Simulation summary

We ran r²SCAN on Fe1 Mg1 Ni1 O6 Ru1 [R3] and found that its magnetisation with non-collinear order allowed is 0.22 T and its net magnetic moment per magnetic atom with unconstrained spin directions is 0.62 Bohr magnetons.
We ran r²SCAN on Ca2 Mn1 O6 V3 [C2/m] and found that its magnetisation with non-collinear order allowed is 0.03 T and its net magnetic moment per magnetic atom with unconstrained spin directions is 0.08 Bohr magnetons.